{"compound": "BiSb7Te12", "space_group": "C2/m", "system": "Eu on Bi's site, in the growth that favours it most", "method": "r2SCAN+rVV10 with HSE06 band edges", "remark": "further charges may be stable", "defect formation energy at mid-gap [eV]": 0.14}
{"compound": "Cd₂TeS", "space_group": "P4̄m2", "method": "DFT-HSE06", "high-frequency dielectric constant": 6.20, "optical refractive index": 2.49, "refractive index anisotropy (Δn)": 0.013, "reflectance in the transparent region below the gap": 0.182, "electronic polarizability [Å³ per formula unit]": 17.9}
{"compound": "Al₂ZnSe₂S₂", "space_group": "C2", "system": "at 300 K", "method": "DFT-r2SCAN", "median mean free path of heat carriers [nm]": 150, "median vg of heat-carrying phonons [km s⁻¹]": 2.8, "median relaxation time τ of the heat carriers [ps]": 48}
{"compound": "CuAgPdSe₄", "space_group": "Imma", "method": "MACE-MPA-0 (machine-learned potential)", "remark": "doubtful: it relaxed to a cell whose proportions differ from the given one's by over 8%", "mean atomic volume [Å3/atom]": 22}
{"compound": "brezinaite (Cr3S4)", "space_group": "C2/m", "method": "DFT-r2SCAN", "3d orbital population per Cr atom (occupied states)": 4.8, "Cr 3d-band center vs. EF (occupied states) [eV]": -3.00, "3p orbital population per S atom (occupied states)": 4.7, "S 3p-band center vs. EF (occupied states) [eV]": -4.32}
{"compound": "Sc2Co3Ga", "space_group": "P63/mmc", "system": "(10-10) surface, 4.3 Å film", "method": "DFT-r2SCAN", "DOS near EF (about ±0.2 eV) [states/eV per atom]": 0.543, "spin polarization near EF [%]": -28.60, "maximum local spin moment [μ_B]": 1.919}
{"compound": "CdTlRbI₄", "space_group": "P2₁/m", "method": "r2SCAN+rVV10", "convex hull distance ΔE_hull [meV/atom]": 26, "cohesive energy (E_coh) [eV per atom]": 2.47, "D_calc [g/cc]": 5.10, "formation energy per atom including spin-orbit coupling [eV per atom]": -0.954}
{"compound": "IrPd₃Se₈", "space_group": "R3̄m", "method": "r2SCAN+rVV10", "average QTAIM charge of Pd [e]": 0.30, "average QTAIM charge of Ir [e]": 0.29, "average QTAIM charge of Se [e]": -0.15}
{"compound": "PtFeSi₂", "space_group": "P4/mmm", "method": "MACE-MPA-0 (machine-learned potential)", "mean atomic volume [Å3/atom]": 13}
{"compound": "Cd2P3I", "space_group": "C2/c", "method": "DFT-r2SCAN", "ΔHf [eV per atom]": -0.3}
{"compound": "Ni₅SbTe₂", "space_group": "I4/mmm", "system": "at 8 GPa", "method": "r2SCAN+rVV10", "lattice parameter a [Å]": 3.660, "unit-cell edge length c [Å]": 18.19, "D_calc [g/cc]": 9.137, "mean nearest-neighbour (NN) spacing [Å]": 2.482, "shortest Sb–neighbor distance in the first coordination shell [Å]": 2.548, "maximum first-shell bond length around antimony [Å]": 2.588}
{"compound": "OsEuSr₂O₆", "space_group": "P2₁/c", "method": "DFT-r2SCAN", "largest spin magnetic moment in an atom-centered sphere [μ_B]": 6.03, "E(best non-AM order) − E(best AM order) [meV per magnetic atom]": -1.1}
{"compound": "OsPdSb6", "space_group": "C2/m", "system": "(20-1) surface", "method": "r2SCAN+rVV10", "surface energy γ [J/m²]": 1.2}
{"compound": "SrZrAs₂O₈", "space_group": "C2/m", "system": "electrons in the conduction band", "method": "r2SCAN + SOC", "(PF/τ)_max (300 K) [×10¹⁰ W/(m K² s)]": 7.5, "(PF/τ)_max (600 K) [×10¹⁰ W/(m K² s)]": 15, "(PF/τ)_max (900 K) [×10¹⁰ W/(m K² s)]": 21}
{"compound": "Mg2PtSi", "space_group": "P63/mmc", "system": "on the lattice of Mg2PtAl", "method": "HISS", "calculated VBM–CBM gap [eV]": 0.0}
{"compound": "MnCoO₄", "space_group": "C2/c", "method": "DFT-HSE06", "calculated smallest direct gap [eV]": 2.61}
{"compound": "In₂AuAgTe₈", "space_group": "P1̄", "method": "DFT-PBEsol", "K0 [GPa]": 48}
{"compound": "PdCeNaSe₃", "space_group": "P2₁/m", "method": "r2SCAN+rVV10", "ε1 at 633 nm": 6.7, "absorptive part ε2 of the complex permittivity for 633 nm light": 6.2}
{"compound": "UN", "space_group": "R-3m", "method": "DFT-r2SCAN", "U-6d N(EF) per eV per U atom": 0.21, "U-5f N(EF) per eV per U atom": 0.96, "N-2p N(EF) per eV per N atom": 0.024}
{"compound": "cassiterite (tin dioxide)", "system": "fluorine–indium defect pair (F_O–In_Sn)", "method": "DFT-HSE06", "binding energy (isolated defects minus complex) for Fermi level at the valence band maximum [eV]": 0.17, "binding energy (isolated defects minus complex) for Fermi level in the middle of the gap [eV]": 0.72, "binding energy (isolated defects minus complex) for Fermi level at the conduction band minimum [eV]": 0.72, "binding energy (isolated defects minus complex) for neutral defects [eV]": 3.03}
{"compound": "FeRh2Cd", "space_group": "P4/mmm", "method": "DFT-r2SCAN", "net magnetization [μ_B/atom]": 1.2}
{"compound": "PmBi2PuO8", "space_group": "C2/m", "method": "DFT-r2SCAN", "size of the spin moment μS per plutonium atom with spin-orbit interaction, neglecting 4f moments [μ_B]": 0.94}
{"compound": "HfZnCl₆", "space_group": "P3̄1c", "method": "r2SCAN+rVV10", "Bader volume averaged over Zn sites [Å^3]": 10.2, "Bader volume averaged over Hf sites [Å^3]": 11.4, "Bader volume averaged over Cl sites [Å^3]": 29.1}
{"compound": "Ni6BP2", "space_group": "P-62m", "method": "DFT-r2SCAN", "volume-specific absorption cross-section σ_abs/V of a small sphere in H₂O (400–700 nm) [μm²/μm³]": 13, "volume-specific absorption cross-section σ_abs/V of a small sphere in H₂O (700–1350 nm) [μm²/μm³]": 4.3}
{"compound": "Pd₂Cr", "space_group": "P2₁/m", "system": "+1.2% biaxial strain in the (001) plane", "method": "DFT-r2SCAN", "DOS near EF (about ±0.4 eV) [states/eV per atom]": 0.968, "maximum local spin moment [μ_B]": 3.414}
{"compound": "SnAuSe₂", "space_group": "R3̄m", "method": "DFT-r2SCAN", "lightness (L*)": 75, "CIELAB a*": -3, "b* coordinate in CIELAB colour space": -13, "C*": 13}
{"compound": "In₂ZnSe₂S₂", "space_group": "P1", "method": "r2SCAN+rVV10", "bulk modulus divided by modulus of rigidity": 1.95, "speed of sound (longitudinal) [km s⁻¹]": 3.73, "transverse wave speed cT [km s⁻¹]": 2.06, "average sound velocity [km s⁻¹]": 2.29, "Debye temperature θD [K]": 233, "minimum lattice thermal conductivity [W/m-K]": 0.51}
{"compound": "amorphous germanium-arsenic-tellurium-selenium (26 at.% Ge, 44 at.% As, 21 at.% Te and 9 at.% Se)", "method": "r2SCAN with HSE06's shift", "remark": "a learned potential made the glass", "RI at 1550 nm": 4.225}
{"compound": "CuPt₂Sc", "space_group": "P4/mmm", "method": "DFT-r2SCAN", "lightness (L*)": 82, "CIELAB a*": 2, "b* coordinate in CIELAB colour space": 0.00, "C*": 2}
{"compound": "Hg₂Mg₃Se₅", "space_group": "I4̄m2", "method": "r2SCAN+rVV10", "frequency of the highest phonon mode [cm-1]": 329, "maximum ωLO(Γ) [cm-1]": 329}
{"compound": "Ti10VBi5", "space_group": "I422", "method": "DFT-r2SCAN", "mean atomic volume [Å3/atom]": 19}
{"compound": "IrPdSbO₆", "space_group": "P3̄1c", "method": "DFT-r2SCAN", "size of the spin moment per palladium atom with spin-orbit interaction included [μ_B]": 0.95, "size of the spin moment per iridium atom with spin-orbit interaction included [μ_B]": 0.50, "total spin magnetic moment with spin-orbit coupling [μB per formula unit]": 0.18}